Simulation summary

ErBi2O4Br (P4/mmm), holes by r2SCAN with spin–orbit coupling -> thermopower S with 1e+18 carriers/cm³ at 300 K 578 uV/K, thermopower S with 1e+19 carriers/cm³ at 300 K 381 uV/K, thermopower S with 1e+20 carriers/cm³ at 300 K 195 uV/K, thermopower S with 1e+21 carriers/cm³ at 300 K 77 uV/K
CrCa$_{3}$N$_{4}$ (Pnma), hole carriers by r2SCAN with spin–orbit coupling -> thermopower S with 1e+18 carriers/cm³ at 300 K 596 uV/K, thermopower S with 1e+19 carriers/cm³ at 300 K 399 uV/K, thermopower S with 1e+20 carriers/cm³ at 300 K 208 uV/K, thermopower S with 1e+21 carriers/cm³ at 300 K 64 uV/K
Ba2AgBi (Fm-3m), electrons by r2SCAN with spin–orbit coupling (remark: The undoped crystal's own electrons and holes change the coefficient by 10 μV/K or more up to 10¹⁸ per cm³ at 300 K, up to 10¹⁹ at 600 K and up to 10²⁰ at 900 K, and the second set's often at heavier doping and lower temperature too. Those values hang on the gap, and on giving electrons and holes the same relaxation time. r2SCAN usually makes a gap too narrow. HSE06 gives these bands a gap of 0.23 eV) -> thermopower S with 1e+18 carriers/cm³ at 300 K -406 uV/K, thermopower S with 1e+19 carriers/cm³ at 300 K -277 uV/K, thermopower S with 1e+20 carriers/cm³ at 300 K -109 uV/K, thermopower S with 1e+21 carriers/cm³ at 300 K -23 uV/K
Ca2(SO3)(SO4) (P-1), electrons by r2SCAN with spin–orbit coupling -> thermopower S with 1e+18 carriers/cm³ at 300 K -636 uV/K, thermopower S with 1e+19 carriers/cm³ at 300 K -438 uV/K, thermopower S with 1e+20 carriers/cm³ at 300 K -246 uV/K, thermopower S with 1e+21 carriers/cm³ at 300 K -86 uV/K
CsPbBr3 (P4/mbm), holes by r2SCAN with spin–orbit coupling -> thermopower S with 1e+18 carriers/cm³ at 300 K 291 uV/K, thermopower S with 1e+19 carriers/cm³ at 300 K 121 uV/K, thermopower S with 1e+20 carriers/cm³ at 300 K 37 uV/K
Ni$_{3}$Hf (R-3m), hole carriers by HSE06 with spin–orbit coupling -> thermopower S with 1e+18 carriers/cm³ at 300 K -9 uV/K, thermopower S with 1e+19 carriers/cm³ at 300 K -9 uV/K, thermopower S with 1e+20 carriers/cm³ at 300 K -9 uV/K, thermopower S with 1e+21 carriers/cm³ at 300 K -2 uV/K
TlBa$_{2}$O$_{7}$H$_{7}$ (C2/c), CB electrons by r2SCAN with spin–orbit coupling -> thermopower S with 1e+18 carriers/cm³ at 300 K -411 uV/K, thermopower S with 1e+19 carriers/cm³ at 300 K -220 uV/K, thermopower S with 1e+20 carriers/cm³ at 300 K -73 uV/K
cubic Na$_{3}$Sb, hole carriers by r2SCAN with spin–orbit coupling (remark: The undoped crystal's own electrons and holes change the coefficient by 10 μV/K or more up to 10¹⁸ per cm³ at 900 K, and the second set's often at heavier doping and lower temperature too. Those values hang on the gap, and on giving electrons and holes the same relaxation time. r2SCAN usually makes a gap too narrow. HSE06 gives these bands a gap of 0.96 eV) -> thermopower S with 1e+18 carriers/cm³ at 300 K 557 uV/K, thermopower S with 1e+19 carriers/cm³ at 300 K 361 uV/K, thermopower S with 1e+20 carriers/cm³ at 300 K 179 uV/K, thermopower S with 1e+21 carriers/cm³ at 300 K 65 uV/K
Al$_{6}$B$_{5}$O$_{15}$F$_{3}$ (P6$_{3}$/m), hole carriers by HSE06 with spin–orbit coupling (remark: The holes are so heavy that they may hop rather than move in bands, which the calculation assumes) -> thermopower S with 1e+18 carriers/cm³ at 300 K 736 uV/K, thermopower S with 1e+19 carriers/cm³ at 300 K 538 uV/K, thermopower S with 1e+20 carriers/cm³ at 300 K 341 uV/K, thermopower S with 1e+21 carriers/cm³ at 300 K 159 uV/K
In$_{4}$Se$_{3}$S (P6$_{3}$mc), hole carriers by HSE06 with spin–orbit coupling -> thermopower S with 1e+18 carriers/cm³ at 300 K 460 uV/K
La2Bi4O9 (C2), electrons by r2SCAN with spin–orbit coupling -> thermopower S with 1e+18 carriers/cm³ at 300 K -628 uV/K, thermopower S with 1e+19 carriers/cm³ at 300 K -430 uV/K, thermopower S with 1e+20 carriers/cm³ at 300 K -232 uV/K, thermopower S with 1e+21 carriers/cm³ at 300 K -63 uV/K
AlLaGe (I4$_{1}$md), hole carriers by HSE06 with spin–orbit coupling -> thermopower S with 1e+18 carriers/cm³ at 300 K -9 uV/K, thermopower S with 1e+19 carriers/cm³ at 300 K -5 uV/K, thermopower S with 1e+20 carriers/cm³ at 300 K 28 uV/K, thermopower S with 1e+21 carriers/cm³ at 300 K 39 uV/K
Ca$_{3}$RhC$_{3}$N$_{3}$ (P6$_{3}$/m), CB electrons by HSE06 with spin–orbit coupling -> thermopower S with 1e+18 carriers/cm³ at 300 K -467 uV/K, thermopower S with 1e+19 carriers/cm³ at 300 K -272 uV/K, thermopower S with 1e+20 carriers/cm³ at 300 K -105 uV/K, thermopower S with 1e+21 carriers/cm³ at 300 K -25 uV/K
Cd$_{2}$TeSe (P-4m2), hole carriers by HSE06 with spin–orbit coupling -> thermopower S with 1e+18 carriers/cm³ at 300 K 414 uV/K, thermopower S with 1e+19 carriers/cm³ at 300 K 237 uV/K, thermopower S with 1e+20 carriers/cm³ at 300 K 114 uV/K, thermopower S with 1e+21 carriers/cm³ at 300 K 33 uV/K
Bi3AsS6 (P21/m), holes by HSE06 with spin–orbit coupling -> thermopower S with 1e+18 carriers/cm³ at 300 K 626 uV/K, thermopower S with 1e+19 carriers/cm³ at 300 K 428 uV/K, thermopower S with 1e+20 carriers/cm³ at 300 K 231 uV/K, thermopower S with 1e+21 carriers/cm³ at 300 K 46 uV/K
post-aragonite SrCO$_{3}$, hole carriers by HSE06 with spin–orbit coupling -> thermopower S with 1e+18 carriers/cm³ at 300 K 621 uV/K, thermopower S with 1e+19 carriers/cm³ at 300 K 424 uV/K, thermopower S with 1e+20 carriers/cm³ at 300 K 233 uV/K, thermopower S with 1e+21 carriers/cm³ at 300 K 87 uV/K
Ag6SiO4(SeO4) (I41/amd), electrons by r2SCAN with spin–orbit coupling (remark: The undoped crystal's own electrons and holes change the coefficient by 10 μV/K or more up to 10¹⁹ per cm³ at 300 K, up to 10²⁰ at 600 K and up to 10²⁰ at 900 K, and the second set's often at heavier doping and lower temperature too. Those values hang on the gap, and on giving electrons and holes the same relaxation time. r2SCAN can close a real gap. HSE06 gives these bands a gap of 0.81 eV) -> thermopower S with 1e+18 carriers/cm³ at 300 K -52 uV/K, thermopower S with 1e+19 carriers/cm³ at 300 K -85 uV/K, thermopower S with 1e+20 carriers/cm³ at 300 K -80 uV/K, thermopower S with 1e+21 carriers/cm³ at 300 K -23 uV/K
AgAuF4 (I4/mcm), holes by r2SCAN with spin–orbit coupling (remark: The undoped crystal's own electrons and holes change the coefficient by 10 μV/K or more up to 10¹⁹ per cm³ at 900 K, and the second set's often at heavier doping and lower temperature too. Those values hang on the gap, and on giving electrons and holes the same relaxation time. r2SCAN usually makes a gap too narrow. HSE06 gives these bands a gap of 2.66 eV; The holes are so heavy that they may hop rather than move in bands, which the calculation assumes) -> thermopower S with 1e+18 carriers/cm³ at 300 K 752 uV/K, thermopower S with 1e+19 carriers/cm³ at 300 K 553 uV/K, thermopower S with 1e+20 carriers/cm³ at 300 K 356 uV/K, thermopower S with 1e+21 carriers/cm³ at 300 K 170 uV/K
BaSn2S3 (P21/m), holes by r2SCAN with spin–orbit coupling -> thermopower S with 1e+18 carriers/cm³ at 300 K 473 uV/K, thermopower S with 1e+19 carriers/cm³ at 300 K 279 uV/K, thermopower S with 1e+20 carriers/cm³ at 300 K 109 uV/K
PbCN$_{2}$ (Pnma), hole carriers by r2SCAN with spin–orbit coupling -> thermopower S with 1e+18 carriers/cm³ at 300 K 678 uV/K, thermopower S with 1e+19 carriers/cm³ at 300 K 480 uV/K, thermopower S with 1e+20 carriers/cm³ at 300 K 283 uV/K, thermopower S with 1e+21 carriers/cm³ at 300 K 102 uV/K
SnIn$_{2}$O$_{5}$ (Cmcm), hole carriers by r2SCAN with spin–orbit coupling -> thermopower S with 1e+18 carriers/cm³ at 300 K 707 uV/K, thermopower S with 1e+19 carriers/cm³ at 300 K 509 uV/K, thermopower S with 1e+20 carriers/cm³ at 300 K 315 uV/K, thermopower S with 1e+21 carriers/cm³ at 300 K 143 uV/K
AlBiO$_{3}$ (R3m), hole carriers by r2SCAN with spin–orbit coupling -> thermopower S with 1e+18 carriers/cm³ at 300 K 548 uV/K, thermopower S with 1e+19 carriers/cm³ at 300 K 352 uV/K, thermopower S with 1e+20 carriers/cm³ at 300 K 170 uV/K, thermopower S with 1e+21 carriers/cm³ at 300 K 71 uV/K
Y2BeO4 (Pnma), electrons by HSE06 with spin–orbit coupling -> thermopower S with 1e+18 carriers/cm³ at 300 K -410 uV/K, thermopower S with 1e+19 carriers/cm³ at 300 K -219 uV/K, thermopower S with 1e+20 carriers/cm³ at 300 K -72 uV/K
CaZn$_{3}$C$_{4}$O$_{12}$ (R32), hole carriers by HSE06 with spin–orbit coupling -> thermopower S with 1e+18 carriers/cm³ at 300 K 662 uV/K, thermopower S with 1e+19 carriers/cm³ at 300 K 465 uV/K, thermopower S with 1e+20 carriers/cm³ at 300 K 274 uV/K, thermopower S with 1e+21 carriers/cm³ at 300 K 122 uV/K
Ge5Te4Se (C2/m), holes by HSE06 with spin–orbit coupling -> thermopower S with 1e+20 carriers/cm³ at 300 K 76 uV/K
AlCoMnTa (F-43m), hole carriers by HSE06 with spin–orbit coupling -> thermopower S with 1e+18 carriers/cm³ at 300 K 492 uV/K, thermopower S with 1e+19 carriers/cm³ at 300 K 298 uV/K, thermopower S with 1e+20 carriers/cm³ at 300 K 132 uV/K, thermopower S with 1e+21 carriers/cm³ at 300 K 66 uV/K
monoclinic TaRbO$_{3}$ (C2/m), CB electrons by HSE06 with spin–orbit coupling -> thermopower S with 1e+18 carriers/cm³ at 300 K -646 uV/K, thermopower S with 1e+19 carriers/cm³ at 300 K -448 uV/K, thermopower S with 1e+20 carriers/cm³ at 300 K -252 uV/K, thermopower S with 1e+21 carriers/cm³ at 300 K -66 uV/K
Bi$_{3}$Sr$_{2}$ (Pnna), CB electrons by HSE06 with spin–orbit coupling -> thermopower S with 1e+18 carriers/cm³ at 300 K -6 uV/K, thermopower S with 1e+19 carriers/cm³ at 300 K -6 uV/K, thermopower S with 1e+20 carriers/cm³ at 300 K -6 uV/K, thermopower S with 1e+21 carriers/cm³ at 300 K -5 uV/K
HfCu$_{4}$Te$_{4}$ (I-42m), hole carriers by r2SCAN with spin–orbit coupling (remark: The undoped crystal's own electrons and holes change the coefficient by 10 μV/K or more up to 10¹⁸ per cm³ at 900 K, and the second set's often at heavier doping and lower temperature too. Those values hang on the gap, and on giving electrons and holes the same relaxation time. r2SCAN usually makes a gap too narrow. HSE06 gives these bands a gap of 1.88 eV) -> thermopower S with 1e+18 carriers/cm³ at 300 K 500 uV/K, thermopower S with 1e+19 carriers/cm³ at 300 K 310 uV/K, thermopower S with 1e+20 carriers/cm³ at 300 K 160 uV/K, thermopower S with 1e+21 carriers/cm³ at 300 K 69 uV/K
Au2BaGeTe4 (I222, no. 23), electrons by HSE06 with spin–orbit coupling -> thermopower S with 1e+18 carriers/cm³ at 300 K -94 uV/K, thermopower S with 1e+19 carriers/cm³ at 300 K -177 uV/K, thermopower S with 1e+20 carriers/cm³ at 300 K -42 uV/K
CaRb$_{2}$H$_{4}$ (I4/mmm), hole carriers by r2SCAN with spin–orbit coupling -> thermopower S with 1e+18 carriers/cm³ at 300 K 718 uV/K, thermopower S with 1e+19 carriers/cm³ at 300 K 520 uV/K, thermopower S with 1e+20 carriers/cm³ at 300 K 322 uV/K, thermopower S with 1e+21 carriers/cm³ at 300 K 129 uV/K
C3H11AlOSi (C2/c), electrons by HSE06 with spin–orbit coupling -> thermopower S with 1e+18 carriers/cm³ at 300 K -507 uV/K, thermopower S with 1e+19 carriers/cm³ at 300 K -311 uV/K, thermopower S with 1e+20 carriers/cm³ at 300 K -137 uV/K, thermopower S with 1e+21 carriers/cm³ at 300 K -27 uV/K